Q: What does r2SCAN meta-GGA give for Bi2TiO5 (bismuth titanium oxide) [Pnma] (remark: has imaginary modes)?
A: The static dielectric constant is 38.0.

Task: estimate the GGA-PBEsol result for LuInW2O8 [P-3m1].
Answer: formation energy -2.32 eV per atom

Q: What does r2SCAN meta-GGA give for Os-189 Mossbauer data on V-Os compound V7Os [I4/mmm]?
A: The isomer shift against a source of ¹⁸⁹Ir (Os) is -1.88 mm/s.

Q: What does r2SCAN and r2SCAN+rVV10 give for Ba3NbAs3O [Pnma]?
A: The highest polar longitudinal frequency is 673 cm-1.

Q: What does r2SCAN+rVV10 give for Cs3SbTe4 [I-43m]?
A: The distance to the next valence band is 0.00 eV.

Task: estimate the PET-MAD-S 1.6 (machine-learned potential) result for Ag2SrGeS3Se [P2].
Answer: transverse speed of sound in a polycrystal 1.774 km/s and elastic Debye temperature 207.1 K

Task: estimate the r2SCAN+U result for Mn3VSb2P6O24 [R3].
Answer: field gradient Vzz (V) -11.4 ×10²¹ V/m², field gradient's asymmetry (V) 0.00, quadrupole coupling size (V) 14.3 MHz and highest NQR line (V) 3.06 MHz

Q: What does r2SCAN+rVV10 give for BaAs2S4 [Cc]?
A: The field gradient Vzz (Ba) is 5.48 ×10²¹ V/m², the field gradient's asymmetry (Ba) is 0.97, the quadrupole coupling size (Ba) is 31.3 MHz and the highest NQR line (Ba) is 17.9 MHz.

Task: estimate the r2SCAN meta-GGA result for Sc2Cr4Cu3C3 (scandium chromium copper carbide) [C2/c].
Answer: volume 12.0 Å³ per atom

Q: What does r2SCAN+rVV10 give for Sr6TeSe3S2 [C2/m]?
A: The energy above hull is 30 meV/atom, the cohesive energy is 4.70 eV/atom, the density is 4.34 g/cm³ and the formation energy with spin-orbit coupling is -2.332 eV/atom.

Task: estimate the GGA-PBEsol result for CaNaAt3 [P63/mmc] (at p = 3 GPa) (remark: without LO-TO splitting).
Answer: highest zone-center phonon 277 cm⁻¹

Task: estimate the r2SCAN meta-GGA result for ordered ZnTe0.125Se0.875 [P-4m2].
Answer: formation energy -0.81 eV per atom

Task: estimate the GGA-PBEsol result for HfZrTa6Ge4 [Amm2].
Answer: formation energy -0.48 eV per atom

Task: estimate the DD-r2SCANH result for RbTaO3 [Pm-3m].
Answer: theoretical smallest direct gap 4.442 eV

Task: estimate the r2SCAN meta-GGA result for Ba2CuInO3S [P4/nmm] (remark: doubtful: two programs disagree under PBEsol).
Answer: lattice constant c 16.33 Å

Task: estimate the r2SCAN+rVV10 result for TeSe3O [P1].
Answer: electron mass within layers 2.1 m_e, electron density of states mass 3.5 m_e, effective density of conduction states at 300 K 1.7e+20 per cm³, distance to the next conduction band 0.50 eV, hole mass 1.6 m_e and hole mass within layers 1.6 m_e

Q: What does r2SCAN+U give for Pb2CoWO6 (lead cobalt tungsten oxide) [C2/m]?
A: The bulk modulus is 149 GPa.

Task: estimate the PET-OMat-S (machine-learned potential) result for AgCaGeSi2 [I4mm].
Answer: lowest optical phonon at the zone centre (negative if imaginary) 51.44 cm⁻¹

Q: What does r2SCAN meta-GGA give for Mn2BiTe (manganese bismuth telluride) [P-6m2]?
A: The interband ε2 (3 eV) is 17 and the interband ε2 (5 eV) is 6.1.

Q: What does r2SCAN+U and HSE06 give for FeOF [Pmn21] (remark: signs depend on the cell's orientation)?
A: The piezoelectric strain coefficient (d15) is -9.4 pC/N, the piezoelectric strain coefficient (d24) is 5.5 pC/N, the piezoelectric strain coefficient (d31) is -5.6 pC/N, the piezoelectric strain coefficient (d32) is 2.9 pC/N and the piezoelectric strain coefficient (d33) is 5.4 pC/N.

Q: What does optB88-vdW give for HfTa2AlC4 (hafnium tantalum aluminum carbide) [P1] (P1 configuration, 50% heteroatomic pairs)?
A: The density of states within about 0.4 eV of the Fermi level is 0.187 states/eV per atom.

Q: What does r2SCAN meta-GGA give for YNb2O5N [P1]?
A: The electrons per atom (filled shells, Y 4d) is 1.1, the band centre from the valence band top (filled shells, Y 4d) is -3.54 eV, the electrons per atom (filled shells, Nb 4d) is 2.6, the band centre from the valence band top (filled shells, Nb 4d) is -4.13 eV, the electrons per atom (filled shells, O 2p) is 4.9 and the band centre from the valence band top (filled shells, O 2p) is -3.24 eV.

Q: What does r2SCAN meta-GGA give for the Ti-Mn-Ru compound TiMnRu2 [Fm-3m]?
A: The mean Bader basin volume (Ti) is 9.0 Å³, the mean Bader basin volume (Mn) is 10.6 Å³ and the mean Bader basin volume (Ru) is 18.2 Å³.

Task: estimate the r2SCAN+rVV10 result for C14H11N5 [P-1].
Answer: volume 9.4 Å³ per atom